First-principles data

MgSiF6 [Fm-3m]; SevenNet-0 (machine-learned potential); volume of the unit cell (32 atoms) 406.0 Å³
AgAlW2O8 [P2/c]; r2SCAN meta-GGA; volume of the conventional unit cell (24 atoms) 276.6 Å³
trigonal BaGaSiH [P3m1, no. 156]; r2SCAN+D3; unit-cell volume 81.52 Å³; number of atoms in the cell 4
trigonal ScGe2BiSe5 [P3m1, no. 156]; r2SCAN+rVV10; volume of the unit cell 227.9 Å³; number of atoms in the cell 9
EuCu4P3 [P4/mmm]; optPBE-vdW; volume of the conventional unit cell (8 atoms) 124.5 Å³; volume per atom 15.56 Å³
ScCo2B2 [I4/mmm]; r2SCAN meta-GGA; volume of the conventional unit cell (Z = 2) 100.9 Å³
α-platinic oxide [P6_3mc, no. 186]; PET-OMat-S+D3(BJ) (machine-learned potential); cell volume V 71.81 Å³; number of formula units Z 2
tetragonal MoIrCo6 [P4/mmm, no. 123]; DFT (PBEsol); cell volume V 89.30 Å³; number of atoms in the cell 8; volume per atom 11.16 Å³
triclinic Fe2HfO5 [P-1, no. 2]; r2SCAN+U; unit-cell volume 388.5 Å³; number of formula units Z 4
monoclinic Al2HfMoO8 [Cm, no. 8]; DFT (PBEsol); cell volume V 284.6 Å³; number of atoms in the cell 24
trigonal AlGeTe [P-3m1, no. 164]; vdW-DF3-opt2; volume of the unit cell (6 atoms) 169.2 Å³
tetragonal LiMg2GaTe4 [I-42m, no. 121]; r2SCAN meta-GGA; conventional cell volume 513.1 Å³; number of formula units Z 2
sulvanite-type copper tantalum selenide [P-43m, no. 215]; r2SCAN+D4; cell volume V (Z = 1) 178.2 Å³
monoclinic scandium oxide fluoride (ScOF) [P2_1/m, no. 11]; r2SCAN meta-GGA; conventional cell volume (Z = 2) 68.70 Å³
AlS [Fm-3m]; vdW-DF-cx; unit cell volume (Z = 4) 139.1 Å³
orthorhombic AgAuTe [Cmcm, no. 63]; r2SCAN+rVV10; volume of the conventional unit cell (12 atoms) 295.7 Å³
cubic CuNi2O4 [Fd-3m, no. 227]; DFT (PBEsol); conventional cell volume 527.7 Å³; number of formula units Z 8
kullerudite (nickel diselenide); DFT (PBEsol); cell volume V (6 atoms) 103.5 Å³
CsSiHSe [C2/m]; r2SCAN+rVV10; conventional cell volume (Z = 4) 417.0 Å³; volume per atom 26.06 Å³
MgZn8 [I4/mmm]; GAM; unit cell volume (18 atoms) 293.5 Å³; volume per atom 16.30 Å³
trigonal PbCd2S3 [P3m1, no. 156]; r2SCAN meta-GGA; unit cell volume 340.8 Å³; number of formula units Z 2
Ti2AlC [R-3m]; r2SCAN meta-GGA; volume of the unit cell (hexagonal axes, Z = 6) 332.2 Å³
Nb5Si3 [P63/mcm]; SevenNet-l3i5 (machine-learned potential); unit cell volume 263.8 Å³; number of formula units Z 2
wurtzite CdSe [P63mc]; r2SCAN meta-GGA; unit cell volume 115.0 Å³; number of formula units Z 2
La3GaO [Pm-3m]; r2SCAN+rVV10; conventional cell volume 124.0 Å³; number of atoms in the cell 5; volume per atom 24.81 Å³
AgGeSiP3 [Cc]; HSE06 hybrid DFT; unit-cell volume (Z = 4) 482.6 Å³; volume per atom 20.11 Å³
trigonal PbTaO2N [P3_1, no. 144]; r2SCAN meta-GGA; cell volume (Z = 3) 202.9 Å³
σ-Ta2Al [P4_2/mnm, no. 136]; PET-OMAD-S (machine-learned potential); unit cell volume 501.1 Å³; number of atoms in the cell 30
triclinic Hg3Sb2F12 [P-1, no. 2]; r2SCAN+D4; unit cell volume 289.5 Å³; number of formula units Z 1; volume per atom 17.03 Å³
V2MoIr [Fm-3m]; optB86b-vdW; unit cell volume 222.0 Å³; number of atoms in the cell 16
triclinic Cu3SiTe [P1, no. 1]; r2SCAN+rVV10; unit cell volume 1424 Å³; number of atoms in the cell 80
cubic Ba2SnTiO6 [Fm-3m, no. 225]; r2SCAN meta-GGA; cell volume V (Z = 4) 536.2 Å³